DFT results

Calculations on Mg8ZnGa2 (#71) with DFT-r2SCAN yield an E_above_hull of 46 meV atom⁻¹, a cohesive energy E_c of 1.96 eV atom⁻¹, a total DOS at the Fermi energy of 0.31 per eV per atom, a bare electronic specific heat coefficient γ of 7.9 mJ/(mol K²) and a calculated density of 2.99 g/cm³.
With DFT-r2SCAN, we obtain for Mg2Cu3Ge (R-3m) an E_above_hull of 33 meV atom⁻¹, a cohesive energy E_c of 3.34 eV atom⁻¹, a total DOS at the Fermi energy of 0.25 per eV per atom, a bare electronic specific heat coefficient γ of 3.48 mJ/(mol K²) and a calculated density of 5.94 g/cm³.
With DFT-r2SCAN, we obtain for TiIrP (#62) an E_above_hull of 0.0 meV atom⁻¹, a cohesive energy E_c of 6.20 eV atom⁻¹, a total DOS at the Fermi energy of 0.20 per eV per atom, a bare electronic specific heat coefficient γ of 1.38 mJ/(mol K²), a calculated density of 10.84 g/cm³ and a heat of formation with spin-orbit effects included of -1.119 eV atom⁻¹.
Calculations on ZnGa3Sb4 (I-42m) with r2SCAN+rVV10 yield an E_above_hull of 32 meV atom⁻¹, a cohesive energy E_c of 2.88 eV atom⁻¹, a total DOS at the Fermi energy of 0.29 per eV per atom, a bare electronic specific heat coefficient γ of 5.52 mJ/(mol K²), a calculated density of 5.63 g/cm³ and a heat of formation with spin-orbit effects included of -0.141 eV atom⁻¹.
With DFT-r2SCAN, we obtain for Zn17Al2 (#166) an E_above_hull of 113 meV atom⁻¹, a cohesive energy E_c of 1.58 eV atom⁻¹, a total DOS at the Fermi energy of 0.32 per eV per atom, a bare electronic specific heat coefficient γ of 14.2 mJ/(mol K²) and a calculated density of 6.58 g/cm³.
Calculations on AgCuMnF6 (#102) with r2SCAN+U yield an E_above_hull of 68 meV atom⁻¹, a total DOS at the Fermi energy of 0.12 per eV per atom, a bare electronic specific heat coefficient γ of 2.61 mJ/(mol K²) and a calculated density of 4.90 g/cm³.
Calculations on Pt8Ga2Si (#12) with DFT-r2SCAN yield an E_above_hull of 62 meV atom⁻¹, a cohesive energy E_c of 5.57 eV atom⁻¹, a total DOS at the Fermi energy of 0.40 per eV per atom, a bare electronic specific heat coefficient γ of 10.2 mJ/(mol K²), a calculated density of 17.01 g/cm³ and a heat of formation with spin-orbit effects included of -0.461 eV atom⁻¹.
With r2SCAN+rVV10, we obtain for Fe2TaTe3 (#11) an E_above_hull of 21 meV atom⁻¹, a cohesive energy E_c of 4.52 eV atom⁻¹, a total DOS at the Fermi energy of 0.20 per eV per atom, a bare electronic specific heat coefficient γ of 2.88 mJ/(mol K²), a calculated density of 7.83 g/cm³ and a heat of formation with spin-orbit effects included of -0.228 eV atom⁻¹.
Calculations on Ca2AuSn (#38) with DFT-r2SCAN yield an E_above_hull of 59 meV atom⁻¹, a cohesive energy E_c of 3.46 eV atom⁻¹, a total DOS at the Fermi energy of 0.35 per eV per atom, a bare electronic specific heat coefficient γ of 3.28 mJ/(mol K²), a calculated density of 6.07 g/cm³ and a heat of formation with spin-orbit effects included of -0.751 eV atom⁻¹.
Calculations on Ni2CoSe4 (#2) with DFT-r2SCAN yield an E_above_hull of 70 meV atom⁻¹, a total DOS at the Fermi energy of 0.40 per eV per atom, a bare electronic specific heat coefficient γ of 6.58 mJ/(mol K²) and a calculated density of 6.91 g/cm³.
Calculations on LaSc2Fe (#123) with DFT-r2SCAN yield an E_above_hull of 141 meV atom⁻¹, a cohesive energy E_c of 4.08 eV atom⁻¹, a total DOS at the Fermi energy of 1.29 per eV per atom, a bare electronic specific heat coefficient γ of 12.12 mJ/(mol K²) and a calculated density of 5.00 g/cm³.
With DFT-r2SCAN, we obtain for Zr8Co3Zn (#21) an E_above_hull of 66 meV atom⁻¹, a cohesive energy E_c of 5.24 eV atom⁻¹, a total DOS at the Fermi energy of 1.11 per eV per atom, a bare electronic specific heat coefficient γ of 31.3 mJ/(mol K²) and a calculated density of 7.14 g/cm³.
Calculations on CoPt2Cu (Cmmm) with DFT-r2SCAN yield an E_above_hull of 32 meV atom⁻¹, a cohesive energy E_c of 5.13 eV atom⁻¹, a total DOS at the Fermi energy of 0.59 per eV per atom, a bare electronic specific heat coefficient γ of 5.56 mJ/(mol K²), a calculated density of 15.79 g/cm³ and a heat of formation with spin-orbit effects included of -0.123 eV atom⁻¹.
With DFT-r2SCAN, we obtain for La4Zn2S (C2/m) an E_above_hull of 69 meV atom⁻¹, a cohesive energy E_c of 3.91 eV atom⁻¹, a total DOS at the Fermi energy of 0.80 per eV per atom, a bare electronic specific heat coefficient γ of 13.09 mJ/(mol K²) and a calculated density of 5.75 g/cm³.
With DFT-r2SCAN, we obtain for NbPd12In3 (#123) an E_above_hull of 7 meV atom⁻¹, a cohesive energy E_c of 4.43 eV atom⁻¹, a total DOS at the Fermi energy of 0.35 per eV per atom, a bare electronic specific heat coefficient γ of 13.4 mJ/(mol K²) and a calculated density of 11.26 g/cm³.
With DFT-r2SCAN, we obtain for Fe5ZnGa2 (I4/mmm) an E_above_hull of 23 meV atom⁻¹, a cohesive energy E_c of 3.90 eV atom⁻¹, a total DOS at the Fermi energy of 0.43 per eV per atom, a bare electronic specific heat coefficient γ of 8.08 mJ/(mol K²) and a calculated density of 8.06 g/cm³.
Calculations on W2Co5Ir (#38) with DFT-r2SCAN yield an E_above_hull of 85 meV atom⁻¹, a cohesive energy E_c of 5.83 eV atom⁻¹, a total DOS at the Fermi energy of 0.55 per eV per atom, a bare electronic specific heat coefficient γ of 10.32 mJ/(mol K²), a calculated density of 14.65 g/cm³ and a heat of formation with spin-orbit effects included of 0.013 eV atom⁻¹.
Calculations on Bi2AsSe (#166) with r2SCAN+rVV10 yield an E_above_hull of 97 meV atom⁻¹, a cohesive energy E_c of 2.82 eV atom⁻¹, a total DOS at the Fermi energy of 0.48 per eV per atom, a bare electronic specific heat coefficient γ of 4.48 mJ/(mol K²), a calculated density of 8.75 g/cm³ and a heat of formation with spin-orbit effects included of -0.087 eV atom⁻¹.
Calculations on BaSrNi3 (P3m1) with r2SCAN+rVV10 yield an E_above_hull of 5 meV atom⁻¹, a cohesive energy E_c of 3.79 eV atom⁻¹, a total DOS at the Fermi energy of 0.66 per eV per atom, a bare electronic specific heat coefficient γ of 7.75 mJ/(mol K²) and a calculated density of 5.15 g/cm³.
With DFT-r2SCAN, we obtain for TiVCr (#74) an E_above_hull of 77 meV atom⁻¹, a cohesive energy E_c of 4.21 eV atom⁻¹, a total DOS at the Fermi energy of 1.34 per eV per atom, a bare electronic specific heat coefficient γ of 9.48 mJ/(mol K²) and a calculated density of 5.97 g/cm³.
Calculations on Ca2MgRh2 (#71) with DFT-r2SCAN yield an E_above_hull of 0.0 meV atom⁻¹, a cohesive energy E_c of 3.78 eV atom⁻¹, a total DOS at the Fermi energy of 0.40 per eV per atom, a bare electronic specific heat coefficient γ of 4.70 mJ/(mol K²) and a calculated density of 4.84 g/cm³.
With r2SCAN+rVV10, we obtain for Rb2Au2UTe4 (#12) an E_above_hull of 27 meV atom⁻¹, a cohesive energy E_c of 3.66 eV atom⁻¹, a total DOS at the Fermi energy of 0.27 per eV per atom, a bare electronic specific heat coefficient γ of 5.76 mJ/(mol K²), a calculated density of 7.10 g/cm³ and a heat of formation with spin-orbit effects included of -0.840 eV atom⁻¹.
With DFT-r2SCAN, we obtain for Ba2Au3In (#69) an E_above_hull of 58 meV atom⁻¹, a cohesive energy E_c of 3.51 eV atom⁻¹, a total DOS at the Fermi energy of 0.65 per eV per atom, a bare electronic specific heat coefficient γ of 9.24 mJ/(mol K²), a calculated density of 9.09 g/cm³ and a heat of formation with spin-orbit effects included of -0.714 eV atom⁻¹.
With DFT-r2SCAN, we obtain for ScRhGa2 (#63) an E_above_hull of 25 meV atom⁻¹, a cohesive energy E_c of 4.60 eV atom⁻¹, a total DOS at the Fermi energy of 0.57 per eV per atom, a bare electronic specific heat coefficient γ of 5.40 mJ/(mol K²) and a calculated density of 7.22 g/cm³.
With DFT-r2SCAN, we obtain for YNi2Al2 (#139) an E_above_hull of 52 meV atom⁻¹, a cohesive energy E_c of 4.71 eV atom⁻¹, a total DOS at the Fermi energy of 0.71 per eV per atom, a bare electronic specific heat coefficient γ of 8.35 mJ/(mol K²) and a calculated density of 5.32 g/cm³.
With DFT-r2SCAN, we obtain for Zr4GaSnC2 (P-6m2) an E_above_hull of 33 meV atom⁻¹, a cohesive energy E_c of 6.37 eV atom⁻¹, a total DOS at the Fermi energy of 0.27 per eV per atom, a bare electronic specific heat coefficient γ of 5.04 mJ/(mol K²), a calculated density of 6.83 g/cm³ and a heat of formation with spin-orbit effects included of -0.862 eV atom⁻¹.
With DFT-r2SCAN, we obtain for TiNiGa (P63/mmc) an E_above_hull of 29 meV atom⁻¹, a cohesive energy E_c of 4.61 eV atom⁻¹, a total DOS at the Fermi energy of 0.47 per eV per atom, a bare electronic specific heat coefficient γ of 3.36 mJ/(mol K²) and a calculated density of 7.19 g/cm³.
Calculations on Ti (#69) with DFT-r2SCAN yield an E_above_hull of 81 meV atom⁻¹, a cohesive energy E_c of 4.61 eV atom⁻¹, a total DOS at the Fermi energy of 1.12 per eV per atom, a bare electronic specific heat coefficient γ of 2.63 mJ/(mol K²) and a calculated density of 4.51 g/cm³. Measurements on Ti (P63/mmc) find a cohesive energy of 4.85 eV per atom (tabulated as surface binding energy, taken equal to cohesive energy). Measurements on Ti (hcp, P63/mmc) find a Sommerfeld coefficient of 3.35 mJ/(mol K²) (specific heat). Measurements on Ti (α, hexagonal close-packed, P63/mmc) find a density of 4.51 g/cm³ (298 K).
Calculations on Hf2Fe5SiB2 (#127) with DFT-r2SCAN yield an E_above_hull of 181 meV atom⁻¹, a cohesive energy E_c of 5.66 eV atom⁻¹, a total DOS at the Fermi energy of 0.42 per eV per atom, a bare electronic specific heat coefficient γ of 9.9 mJ/(mol K²), a calculated density of 10.12 g/cm³ and a heat of formation with spin-orbit effects included of -0.350 eV atom⁻¹.
With DFT-r2SCAN, we obtain for YPtCrO6 (P-31c) an E_above_hull of 146 meV atom⁻¹, a cohesive energy E_c of 5.36 eV atom⁻¹, a total DOS at the Fermi energy of 0.40 per eV per atom, a bare electronic specific heat coefficient γ of 8.37 mJ/(mol K²), a calculated density of 6.69 g/cm³ and a heat of formation with spin-orbit effects included of -2.002 eV atom⁻¹.
With DFT-r2SCAN, we obtain for ScZr4As5 (#71) an E_above_hull of 42 meV atom⁻¹, a cohesive energy E_c of 5.46 eV atom⁻¹, a total DOS at the Fermi energy of 0.46 per eV per atom, a bare electronic specific heat coefficient γ of 10.8 mJ/(mol K²) and a calculated density of 6.41 g/cm³.
With DFT-r2SCAN, we obtain for Ag8Zn (I4/mmm) an E_above_hull of 34 meV atom⁻¹, a cohesive energy E_c of 2.69 eV atom⁻¹, a total DOS at the Fermi energy of 0.26 per eV per atom, a bare electronic specific heat coefficient γ of 5.58 mJ/(mol K²) and a calculated density of 10.08 g/cm³.